DFT results

GdGa3O6 [C2/m]
functional: MS1
remark: another spin order may be lower
total magnetic moment: 7.0 μB per formula unit

orthorhombic HfCr$_2$ [Cmcm, no. 63]
functional: r2SCAN
total magnetic moment: 0.1 μB per formula unit

Ba4Cu3ZrO9 [Pm-3n]
functional: r2SCAN
total magnetic moment: 0.00 μB per formula unit

HfZrVTe6 [R3]
functional: HISS
remark: another spin order may be lower
total magnetic moment: 1.64 μB per formula unit

tetragonal CoNiAl$_2$ [P4/mmm, no. 123]
functional: PBE
total magnetic moment: 0.54 μB per formula unit

orthorhombic ScIr$_2$B$_2$ [Fddd, no. 70]
functional: r2SCAN
total magnetic moment: 0.00 μB per formula unit

monoclinic Li$_2$Cu$_2$CrTe$_4$ [C2/m, no. 12]
functional: r2SCAN
remark: another spin order may be lower
total magnetic moment: 2.82 μB per formula unit

cubic K$_3$Ge$_{13}$Si$_4$ [Fd$\bar{3}$m, no. 227]
functional: r2SCAN
total magnetic moment: 0.00 μB per formula unit

orthorhombic Ge$_3$O$_5$ [Pmn2$_1$, no. 31]
functional: r2SCAN
total magnetic moment: 0.00 μB per formula unit

RbV2OTe2 [P4/mmm]
functional: r2SCAN+rVV10
total magnetic moment: 0.00 μB per formula unit

LaScSe3 [Pnma]
functional: HSE06
total magnetic moment: 0.00 μB per formula unit

Pd(NO3)2 [P21/c]
functional: r2SCAN+rVV10
total magnetic moment: 0.00 μB per formula unit